Calculated properties

With PBE+D3(BJ), we obtain for a sheet of ordered WS0.5Se1.5 (Pmn21) (2 layers) a cleavage energy E_cl of 0.60 J/m².

With PBE+D3(BJ), we obtain for a sheet of GaTe (R3m) (2 layers) a cleavage energy E_cl of 0.32 J/m².

With PBE+D3(BJ), we obtain for a sheet of Janus SnSSe (P3m1) (5 layers) a cleavage energy E_cl of 0.37 J/m².

With PBE+D3(BJ), we obtain for a sheet of Bi2Te3 (R-3m) (1 layer) a cleavage energy E_cl of 0.45 J/m².